Y3Au2Zn2Si4 (Immm) by DFT (r2SCAN) => EFG tensor eigenvalue V_zz for Zn -3.68 ×10²¹ V/m², (V_xx − V_yy)/V_zz at the Zn site 0.19, Zn quadrupolar coupling magnitude 10.9 MHz, highest ν_NQR(Zn) 3.23 MHz